Simulation summary

Compound; Space group; Method; Result
TaVO4; P2/c, monoclinic; r2SCAN+U; "Ta 5d PDOS per atom integrated over occupied states 2.3; VBM-referenced center of mass of the occupied Ta 5d partial DOS -5.39 eV; V 3d PDOS per atom integrated over occupied states 3.0; VBM-referenced center of mass of the occupied V 3d partial DOS -2.14 eV; O 2p PDOS per atom integrated over occupied states 4.9; VBM-referenced center of mass of the occupied O 2p partial DOS -4.14 eV"
Y3InGa; Fmm2, orthorhombic; DFT (r2SCAN); "Y 4d PDOS per atom integrated over occupied states 1.9; occupied Y 4d band center relative to the Fermi level -1.49 eV; In 5s PDOS per atom integrated over occupied states 1.1; occupied In 5s band center relative to the Fermi level -5.67 eV; In 5p PDOS per atom integrated over occupied states 2.5; occupied In 5p band center relative to the Fermi level -1.59 eV"
Cu2GaCl6; C2/m; r2SCAN+U+rVV10; "Cu 3d PDOS per atom integrated over occupied states 9.6; VBM-referenced center of mass of the occupied Cu 3d partial DOS -2.46 eV; Ga 4s PDOS per atom integrated over occupied states 0.9; VBM-referenced center of mass of the occupied Ga 4s partial DOS -8.83 eV; Ga 4p PDOS per atom integrated over occupied states 1.5; Cl 3p PDOS per atom integrated over occupied states 5.4"
LaCe2Pd2Cu2Si4; Immm, orthorhombic; DFT (r2SCAN); "La 5d PDOS per atom integrated over occupied states 2.1; occupied La 5d band center relative to the Fermi level -2.46 eV; La 4f PDOS per atom integrated over occupied states 0.2; occupied La 4f band center relative to the Fermi level -1.76 eV; Ce 5d PDOS per atom integrated over occupied states 2.2; occupied Ce 5d band center relative to the Fermi level -2.54 eV"
Ti2NbAuN; P4/mmm, tetragonal; DFT (r2SCAN); "N 2p PDOS per atom integrated over occupied states 4.1; occupied N 2p band center relative to the Fermi level -5.68 eV"
CaHf(PO4)2; P-3m1, trigonal; DFT (r2SCAN); "Hf 5d PDOS per atom integrated over occupied states 1.7; VBM-referenced center of mass of the occupied Hf 5d partial DOS -4.57 eV; P 3p PDOS per atom integrated over occupied states 1.0; VBM-referenced center of mass of the occupied P 3p partial DOS -5.09 eV; O 2p PDOS per atom integrated over occupied states 5.0; VBM-referenced center of mass of the occupied O 2p partial DOS -2.82 eV"
Ba3Pt8Cu; R3m; DFT (r2SCAN); "Ba 5p PDOS per atom integrated over occupied states 6.0; occupied Ba 5p band center relative to the Fermi level -13.02 eV; Pt 5d PDOS per atom integrated over occupied states 9.1; occupied Pt 5d band center relative to the Fermi level -2.89 eV; Cu 3d PDOS per atom integrated over occupied states 9.9; occupied Cu 3d band center relative to the Fermi level -1.95 eV"
Ba2TaS4; I4/mmm, tetragonal; r2SCAN+rVV10; "Ba 5p PDOS per atom integrated over occupied states 6.0; occupied Ba 5p band center relative to the Fermi level -13.65 eV; Ta 5d PDOS per atom integrated over occupied states 3.8; S 3p PDOS per atom integrated over occupied states 5.0; occupied S 3p band center relative to the Fermi level -3.66 eV"